Calculated properties

HISS predicts that L12 MnNi3 in Pm-3m (-2% uniaxial strain along [001]) (remark: doubtful: the run may have ended in a false, metastable or unconverged electronic or spin state; without LO-TO splitting) has a highest phonon wavenumber at q = 0 (without LO–TO splitting) of 305 cm^-1. r2SCAN+U predicts that La2MnSnO6 in R-3 (remark: has imaginary modes; without LO-TO splitting) has a highest phonon wavenumber at q = 0 (without LO–TO splitting) of 646 cm^-1. r2SCAN+D3(BJ) predicts that Au3SF2 in Immm (+0.8% uniaxial strain along [100]) (remark: without LO-TO splitting) has a highest phonon wavenumber at q = 0 (without LO–TO splitting) of 347 cm^-1. PET-OMat-S (machine-learned potential) gives MnAlSn in Pnma (+0.8% biaxial strain in the (001) plane) (remark: without LO-TO splitting) a highest phonon wavenumber at q = 0 (without LO–TO splitting) of 354 cm^-1.